1. BaYCuTe2Se in Cmcm, N on Te's site: r2SCAN+rVV10 with HSE06 band edges (remark: further charges may be stable) zero phonon line (electron capture at charge 0) 1.07 eV, relaxation energy (electron capture at charge 0) 0.31 eV, mean phonon energy (electron capture at charge 0) 33 meV, lower bound on the Huang Rhys factor (electron capture at charge 0) 9.3, classical barrier to nonradiative capture (electron capture at charge 0) 0.47 eV, emission peak if radiative (electron capture at charge 0) 0.76 eV
2. tetragonal In6 La1 Pt4 in I$\bar{4}$2m: r2SCAN states at Fermi level with spin-orbit coupling 0.18 per eV per atom
3. cubic K2 O6 Ru1 Ti1 in Fm$\bar{3}$m: HSE06 lowest optical phonon at the zone centre (negative if imaginary) 196.9 cm⁻¹
4. Pd8Al2S in C2/m: r2SCAN colour CIELAB (L*) 77, colour CIELAB (a*) 0.00, colour CIELAB (b*) 4, colour CIELAB (C*) 4
5. PaV3O6 in R3: HSE06 calculated band gap 1.58 eV
6. Ni5GaP in P4/mmm, +0.8% biaxial strain in the (100) plane: PBEsol volume 11.3 Å³/atom
7. amorphous Fe69P24Co7: r2SCAN (remark: a learned potential made the glass) harmonic heat capacity (500 K) 0.479 J/(g K), harmonic heat capacity (600 K) 0.484 J/(g K)
8. MgZn7O8 in P3m1, Ce on Zn's site, site 1b at 1/3 2/3 0.5: r2SCAN with HSE06 band edges (remark: further charges may be stable) zero phonon line (hole capture at charge +1) 1.71 eV, relaxation energy (hole capture at charge +1) 0.50 eV, mean phonon energy (hole capture at charge +1) 63 meV, lower bound on the Huang Rhys factor (hole capture at charge +1) 8.0, classical barrier to nonradiative capture (hole capture at charge +1) 0.72 eV, emission peak if radiative (hole capture at charge +1) 1.21 eV
9. cubic ordered In$_{1.5}$Ga$_{0.5}$O$_3$ in Ia$\bar{3}$, Ga-on-In antisite defect: HSE06 transition level above valence band (+2/0) 0.68 eV, transition level below conduction band (+2/0) 2.07 eV
10. cubic NdS (100) covered by tetragonal Sn (101), lattice match 2: r2SCAN+rVV10 work of separation 1.07 J/m², shortest distance across 3.21 Å, contact potential 2.00 eV
11. orthorhombic Ag1 Co6 Cu1 in Pmm2, at p = 10 GPa: PBEsol density of states within about 0.2 eV of the Fermi level 0.974 states/eV per atom, spin polarisation near the Fermi level -68.61 %, largest spin moment on one atom 1.732 μB
12. Zr12InSn3 in P4/mmm: r2SCAN states at the Fermi level 0.81 per eV per atom
13. Sr2NCl in R-3m, at 300 K: r2SCAN cubic forces at classical thermal displacements percent of harmonic 17, four phonon percent of heat carrying phonons scattering 11, tunnelling percent of conductivity 3
14. BaPbAlSbO6 in F-43m: r2SCAN density 7.92 g/cm³, energy above competing phases 77 meV/atom, cohesive energy 5.05 eV/atom
15. cubic Bi1 Ca2 O4(110) surface in Fd$\bar{3}$m, terminated by half a plane of CaO$_2$, with CaBiO$_2$ beneath, from the bulk band edges: HSE06 surface electron affinity 4.14 eV
16. tetragonal In12 Sc1 Y3(100) surface in P4/mmm, Y$_3$ScIn$_4$-terminated, with 8 In beneath: r2SCAN work function 3.47 eV
17. tetragonal Hf1 N2 Zn1 in I$\bar{4}$2d: r2SCAN (remark: signs depend on the cell's orientation) piezoelectric strain coefficient (d14) 1.5 pC/N, piezoelectric strain coefficient (d36) -1.0 pC/N
18. rhombohedral In2 Nb2 Rh3 in R$\bar{3}$m: r2SCAN calculated band gap 0.00 eV
19. triclinic Ir6 O36 Sb1 Sc17 in P1: r2SCANh volume 11.8 Å³/atom
20. monoclinic InCmCl$_6$ in C2: r2SCAN+rVV10 hole mass (at 19° from the normal to the ab plane) 1.3 m_e, hole mass (along b) 7.7 m_e, hole mass (at 19° from a) 8.4 m_e
21. Ga4SnO8 in C2/m: HSE06 calculated band gap 4.04 eV
22. B2 CaO: r2SCAN+rVV10 density 3.85 g/cm³, energy above competing phases 463 meV/atom, cohesive energy 5.35 eV/atom [measured: CaO (Fm-3m): cohesive energy = 5.55 eV per atom; CaO (lime, cubic, Fm-3m): density = 3.32 g/cm³]
23. orthorhombic K3 P2 Sc1 in Ibam, T/K = 300: r2SCAN+rVV10 frequency below which heat is carried in 100 nm grains (50%) 54 cm-1, frequency below which heat is carried in 100 nm grains (90%) 189 cm-1
24. orthorhombic F1 O3 Sc1 Te1 in Pnna, Cl substitutional on O, 8e position (0.05, 0.16, 0.35), grown under conditions most conducive to this defect: r2SCAN with HSE06 band edges formation energy with Fermi level at valence band top (charge +1) -0.60 eV, formation energy with Fermi level at valence band top (charge 0) 2.17 eV, formation energy with Fermi level at valence band top (charge -1) 5.03 eV
25. hexagonal Si2 Th1(10$\bar{1}$1) surface in P6/mmm: r2SCAN work function 3.78 eV
26. (AsCl4)(AsF6) in P4/n: r2SCAN+rVV10 bulk modulus 16 GPa
27. monoclinic Ca2 Hf1 O6 W1 in P2$_1$/c: r2SCAN+U calculated least direct gap 1.83 eV, calculated band gap with spin-orbit coupling 1.68 eV
28. tetragonal Ca2 O1 P2 Sr2(101) surface in I4/mmm, CaO-terminated, with Sr beneath, from the bulk band edges: HSE06 surface electron affinity 0.90 eV
29. hexagonal Al4 Sc5 in P6$_3$/mcm: r2SCAN nearest neighbours (Sc–Al) 2.83 Å, nearest neighbours (Sc–Sc) 2.99 Å
30. monoclinic Pb1 S1 Se1 Sn1 in C2/m: PBEsol volume 25.9 Å³/atom
31. monoclinic K2 Mo3 O10 in C2/c: HSE06 calculated least direct gap 4.85 eV, calculated band gap with spin-orbit coupling 4.84 eV
32. cubic O2 Te1 in Pa$\bar{3}$: r2SCAN formation energy -0.74 eV/atom [measured: O2 Te1 (P41212): formation enthalpy = -77.69 kcal/mol (298 K)]